DFT results

[r2SCAN meta-GGA] orthorhombic La5Au6In7 in Amm2: net moment = 0.00 μB/formula unit
[r2SCAN meta-GGA] tetragonal Zr8B3 in I4/mmm: net moment = 3.69 μB/formula unit
[HSE06 hybrid DFT] GdSH in P63/mmc (remark: other calculations of this phase find no net moment): net moment = 7.00 μB/formula unit
[r2SCAN meta-GGA] orthorhombic UCo2Ni2Pb in Imm2 (remark: doubtful; another spin order may be lower): net moment = 1.65 μB/formula unit